Calculated properties

At the DFT (r2SCAN) level, Sn2HgC3N6 [C2/m] shows a unit cell volume of 410.3 Å³ and a number of atoms in the cell of 24.
According to r2SCAN+rVV10, tetragonal thallium monoselenide has a volume of the conventional unit cell of 452.3 Å³ and a number of formula units Z of 8.
According to DFT (r2SCAN), MnPd6Bi [P4/mmm] has a unit cell volume of 128.8 Å³, a number of formula units Z of 1 and a volume per atom of 16.10 Å³.
At the DFT-PBE level, sodium yttrium oxide [#166] shows a unit cell volume (hexagonal axes) of 169.0 Å³ and a number of formula units Z of 3.